Simulation summary

Compound	Space group	System	Functional	Remark	Result
C₁₅H₁₂CdN₄O₄	#2	-	r2SCAN with spin–orbit coupling	-	spin-splitting energy ΔE (VB) 0.00 meV; linear-in-k valence-band spin-splitting parameter 0.00 eV Å; spin-orbit-induced spin splitting in the conduction band 0.00 meV; conduction band spin splitting parameter αc 0.00 eV Å
Sc₇Ru₂Te₂	#44	-	r2SCAN+rVV10	-	volume 21.7 Å^3/atom
NaLiCO₃ (010)	#1	outermost layer Na, subsurface Na and O, from the bulk band edges	r2SCAN	-	E_vac − E_CBM -0.52 eV
antifluorite K₂Te	-	-	r2SCAN-L	-	enthalpy of formation -1.18 eV/atom
1T-PtS2	P-3m1	carriers: electrons	PBEsol, with the gap widened to HSE06's	-	optical dielectric constant ε∞ with the gap opened to match HSE06 17.4; total (electronic + ionic) dielectric constant with the gap shifted to that of HSE06 18.9
InNbO₄	#30	-	r2SCAN	-	1D u_rms(In) at 0 K 0.033 Å; 1D u_rms(Nb) at 0 K 0.032 Å; 1D u_rms(O) at 0 K 0.055 Å
ZrCuSiAs-type LaZnAsO	-	Ni substituting for Zn (Ni_Zn)	r2SCAN with HSE06 band edges	-	unpaired electron number in the q = 0 state 2; unpaired electron number in the q = -1 state 1; unpaired electron number in the q = -2 state 0.00
CaScGaS₄	#74	-	HSE06	-	computed band gap 1.05 eV
ScMnC₂	#194	-	r2SCAN	-	imaginary part of the interband dielectric function at 0.5 eV 18; imaginary part of the interband dielectric function at 0.75 eV 19; imaginary part of the interband dielectric function at 1 eV 16; imaginary part of the interband dielectric function at 1.25 eV 14; imaginary part of the interband dielectric function at 1.5 eV 15; imaginary part of the interband dielectric function at 2 eV 11
LaGaAl₃	#107	-	PBEsol	-	in-plane ρλ product 14.56 10⁻¹⁶ Ω m²; c-axis resistivity–mean free path product 10.18 10⁻¹⁶ Ω m²; VRH Poisson's ratio 0.310; longitudinal wave speed cL in a polycrystal 5.058 km/s; shear sound speed (polycrystalline) 2.655 km/s; Debye characteristic temperature from elastic data 324.3 K
Na₄FeAl₃O₈	#1	-	HSE06	-	computed band gap 4.87 eV
CaMnOSe	#62	-	r2SCAN	-	computed Eg (direct) 2.58 eV
Y₂NiCu	#38	-	r2SCAN	-	Tc (μ* = 0.10) 0.11 K; Tc (μ* = 0.16) 0.00 K
Sr₂Sn (001)	#62	t_film = 10.0 Å	r2SCAN+D3(BJ)	-	VBM depth below vacuum 2.62 eV
CaMgOS	#29	-	HSE06	-	computed band gap 4.12 eV
Cs2Zn3AcF12	R-3m	-	r2SCAN	-	net spin moment with SOC 1.00 μB per formula unit
Co₄HfNbSi₄	#65	-	HISS	-	longitudinal wave speed cL in a polycrystal 7.204 km/s; shear sound speed (polycrystalline) 4.195 km/s; Debye characteristic temperature from elastic data 597.3 K
calcite-type GaBO3	R-3c	carriers: electrons	full matrix elements in PBEsol, on HSE06's bands	-	μn computed using full matrix elements 62 cm² V⁻¹ s⁻¹
MgBr₂(0001) grown on SnSe(100) (Pnma)	-	-	r2SCAN+rVV10	-	work of interfacial separation 0.218 J m⁻²; shortest interatomic distance across the interface 3.65 Å; interface dipole barrier -0.118 eV
Pb5ZrTi4O15	P4	-	r2SCAN+rVV10	-	net magnetic moment μ 0.00 μB per atom
ordered CoAs₀.₂₅P₀.₇₅	#6	-	r2SCAN	-	shortest Co–P bond length 2.17 Å; shortest Co–As bond length 2.29 Å
ordered Hf₀.₅Ti₀.₅O₂	#2	interstitial Ti (Tiᵢ)	r2SCAN with HSE06 band edges	further charges may be stable	no-phonon line energy for hole trapping by the defect in charge state +3 3.00 eV; E_rel (h⁺ capture at q = +3) 0.94 eV; ⟨ħω⟩ (h⁺ capture, initial q = +3) 70 meV; lower bound to the Huang-Rhys S factor for hole capture at a centre in charge state +3 13.5; classical barrier ΔEb for non-radiative hole capture in the +3 charge state 1.13 eV; emission maximum assuming radiative hole capture by a center of charge +3 2.06 eV
Mg₂GeS₄	#62	-	r2SCAN+rVV10	-	modulus of elasticity in shear 33 GPa; Young modulus 83 GPa
TaCoNiAl	#216	periodic 1/1 multilayer	r2SCAN	-	Debye characteristic temperature from elastic data 320.3 K
amorphous 53.8Al₂O₃–46.2MgO (mol%)	-	-	r2SCAN+rVV10	a learned potential made the glass	density 3.06 g/cm³
Li₂SnF₆	#146	-	PBEsol+D3	-	computed band gap 4.90 eV
CdZnGe2As4	I-4	-	r2SCAN+rVV10	-	largest eigenvalue of κ_lat (r2SCAN, phonon BTE, T = 300 K) 10.10 W/(m·K)
CaTiIrAl	#129	-1% (110) biaxial strain	HSE06	doubtful: the average over energy may be far from the value at the Fermi level itself, and can even change the other way	DOS within ~0.2 eV of EF 0.078 states/eV per atom
Cs₂CuBr₃	#15	-	r2SCAN+rVV10	-	average QTAIM charge of Cs 0.83 e; average QTAIM charge of Cu 0.46 e; average QTAIM charge of Br -0.71 e
C₁₂H₆Se₆	#15	under 4 GPa	r2SCAN+D3(BJ)	-	computed band gap 0.69 eV
La₄S₂TeSeH₄	#12	+2.4% (001) biaxial strain	PBEsol	-	frequency of the lowest Γ-point optical mode (negative values denote imaginary frequencies) 79.32 cm⁻¹; mean high-frequency relative permittivity 8.405; directionally averaged long-wavelength refractive index 2.899
Sr3Ca2ZnN3Cl3	Cm	-	r2SCAN	-	computed band gap 2.49 eV